{"formula": "Zn3OF4", "sg": "Cc, monoclinic", "xc": "DFT-r2SCAN", "elastic stiffness constant C46 [GPa]": 6.3}
{"formula": "C10H12N2O3S", "sg": "P-1, triclinic", "xc": "r2SCAN+rVV10", "volume [A^3/atom]": 9.2}